{"compound": "non-crystalline ZnO-In2O3-SnO2-Ga2O3 (30.3 mol% SnO2, 17 mol% In2O3 and 4.2 mol% Ga2O3, balance ZnO)", "method": "r²SCAN+rVV10", "remark": "a learned potential made the glass; this method failed its lab check; its conductivities tend to be low", "Allen-Feldman thermal conductivity (100 K) [W/(m K)]": 0.443, "Allen-Feldman thermal conductivity (150 K) [W/(m K)]": 0.573, "Allen-Feldman thermal conductivity (200 K) [W/(m K)]": 0.661, "Allen-Feldman thermal conductivity (250 K) [W/(m K)]": 0.721, "Allen-Feldman thermal conductivity (400 K) [W/(m K)]": 0.813, "Allen-Feldman thermal conductivity (500 K) [W/(m K)]": 0.840}
{"compound": "non-crystalline TiO2/Sc2O3-doped HfO2 (15.9 mol% TiO2 and 5.8 mol% Sc2O3)", "method": "r²SCAN+rVV10", "remark": "a learned potential made the glass; this method failed its lab check; its conductivities tend to be low", "Allen-Feldman thermal conductivity (100 K) [W/(m K)]": 0.397, "Allen-Feldman thermal conductivity (150 K) [W/(m K)]": 0.568, "Allen-Feldman thermal conductivity (200 K) [W/(m K)]": 0.701, "Allen-Feldman thermal conductivity (250 K) [W/(m K)]": 0.798, "Allen-Feldman thermal conductivity (400 K) [W/(m K)]": 0.956, "Allen-Feldman thermal conductivity (500 K) [W/(m K)]": 1.00}
{"compound": "non-crystalline Nb2O5-doped HfO2 (4.2 mol% Nb2O5)", "method": "r²SCAN+rVV10", "remark": "a learned potential made the glass; this method failed its lab check; its conductivities tend to be low", "Allen-Feldman thermal conductivity (100 K) [W/(m K)]": 0.419, "Allen-Feldman thermal conductivity (150 K) [W/(m K)]": 0.584, "Allen-Feldman thermal conductivity (200 K) [W/(m K)]": 0.711, "Allen-Feldman thermal conductivity (250 K) [W/(m K)]": 0.805, "Allen-Feldman thermal conductivity (400 K) [W/(m K)]": 0.959, "Allen-Feldman thermal conductivity (500 K) [W/(m K)]": 1.01}
{"compound": "non-crystalline C57Si28O10H5 (2.458 g/cm3)", "method": "r²SCAN+rVV10", "remark": "a learned potential made the glass; this method failed its lab check; its conductivities tend to be low", "Allen-Feldman thermal conductivity (600 K) [W/(m K)]": 1.23}
{"compound": "non-crystalline HfO2-SiO2-Ta2O5 (37.7 mol% SiO2 and 4.7 mol% Ta2O5, balance HfO2)", "method": "r²SCAN+rVV10", "remark": "a learned potential made the glass; this method failed its lab check; its conductivities tend to be low", "Allen-Feldman thermal conductivity (100 K) [W/(m K)]": 0.313, "Allen-Feldman thermal conductivity (150 K) [W/(m K)]": 0.417, "Allen-Feldman thermal conductivity (200 K) [W/(m K)]": 0.495, "Allen-Feldman thermal conductivity (250 K) [W/(m K)]": 0.554, "Allen-Feldman thermal conductivity (400 K) [W/(m K)]": 0.659, "Allen-Feldman thermal conductivity (500 K) [W/(m K)]": 0.695}
{"compound": "non-crystalline ZrO2-doped Ta2O5 (21.4 mol% ZrO2)", "method": "r²SCAN+rVV10", "remark": "a learned potential made the glass; this method failed its lab check; its conductivities tend to be low", "Allen-Feldman thermal conductivity (600 K) [W/(m K)]": 0.824}
{"compound": "amorphous Sb20Ge14Se66", "method": "r²SCAN+rVV10", "remark": "a learned potential made the glass; this method failed its lab check; its conductivities tend to be low", "Allen-Feldman thermal conductivity (600 K) [W/(m K)]": 0.145}
{"compound": "non-crystalline Se61S34Sb5", "method": "r²SCAN+rVV10", "remark": "a learned potential made the glass; this method failed its lab check; its conductivities tend to be low", "Allen-Feldman thermal conductivity (100 K) [W/(m K)]": 0.122, "Allen-Feldman thermal conductivity (150 K) [W/(m K)]": 0.127, "Allen-Feldman thermal conductivity (200 K) [W/(m K)]": 0.129, "Allen-Feldman thermal conductivity (250 K) [W/(m K)]": 0.130, "Allen-Feldman thermal conductivity (400 K) [W/(m K)]": 0.131, "Allen-Feldman thermal conductivity (500 K) [W/(m K)]": 0.131}
{"compound": "non-crystalline Se50Te45As5", "method": "r²SCAN+rVV10", "remark": "a learned potential made the glass; this method failed its lab check; its conductivities tend to be low", "Allen-Feldman thermal conductivity (600 K) [W/(m K)]": 0.139}
{"compound": "non-crystalline Hf0.47Zr0.4Ti0.13O2", "method": "r²SCAN+rVV10", "remark": "a learned potential made the glass; this method failed its lab check; its conductivities tend to be low", "Allen-Feldman thermal conductivity (600 K) [W/(m K)]": 1.13}
{"compound": "non-crystalline Se68Ge18Ga14", "method": "r²SCAN+rVV10", "remark": "a learned potential made the glass; this method failed its lab check; its conductivities tend to be low", "Allen-Feldman thermal conductivity (100 K) [W/(m K)]": 0.139, "Allen-Feldman thermal conductivity (150 K) [W/(m K)]": 0.149, "Allen-Feldman thermal conductivity (200 K) [W/(m K)]": 0.153, "Allen-Feldman thermal conductivity (250 K) [W/(m K)]": 0.155, "Allen-Feldman thermal conductivity (400 K) [W/(m K)]": 0.158, "Allen-Feldman thermal conductivity (500 K) [W/(m K)]": 0.159}
{"compound": "amorphous Bi21Si10Te69 oxide", "method": "r²SCAN+rVV10", "remark": "a learned potential made the glass; this method failed its lab check; its conductivities tend to be low", "Allen-Feldman thermal conductivity (600 K) [W/(m K)]": 0.536}
{"compound": "non-crystalline Zr0.67Ge0.05Te0.28O2", "method": "r²SCAN+rVV10", "remark": "a learned potential made the glass; this method failed its lab check; its conductivities tend to be low", "Allen-Feldman thermal conductivity (600 K) [W/(m K)]": 0.930}
{"compound": "non-crystalline Se60Ga28Sb12", "method": "r²SCAN+rVV10", "remark": "a learned potential made the glass; this method failed its lab check; its conductivities tend to be low", "Allen-Feldman thermal conductivity (100 K) [W/(m K)]": 0.166, "Allen-Feldman thermal conductivity (150 K) [W/(m K)]": 0.180, "Allen-Feldman thermal conductivity (200 K) [W/(m K)]": 0.186, "Allen-Feldman thermal conductivity (250 K) [W/(m K)]": 0.189, "Allen-Feldman thermal conductivity (400 K) [W/(m K)]": 0.193, "Allen-Feldman thermal conductivity (500 K) [W/(m K)]": 0.194}
{"compound": "non-crystalline Nb2O5-TiO2-Ta2O5 (25.9 mol% Nb2O5 and 22.2 mol% Ta2O5, balance TiO2)", "method": "r²SCAN+rVV10", "remark": "a learned potential made the glass; this method failed its lab check; its conductivities tend to be low", "Allen-Feldman thermal conductivity (100 K) [W/(m K)]": 0.408, "Allen-Feldman thermal conductivity (150 K) [W/(m K)]": 0.569, "Allen-Feldman thermal conductivity (200 K) [W/(m K)]": 0.685, "Allen-Feldman thermal conductivity (250 K) [W/(m K)]": 0.768, "Allen-Feldman thermal conductivity (400 K) [W/(m K)]": 0.908, "Allen-Feldman thermal conductivity (500 K) [W/(m K)]": 0.954}
{"compound": "amorphous Sb34Ge17Se49", "method": "r²SCAN+rVV10", "remark": "a learned potential made the glass; this method failed its lab check; its conductivities tend to be low", "Allen-Feldman thermal conductivity (600 K) [W/(m K)]": 0.162}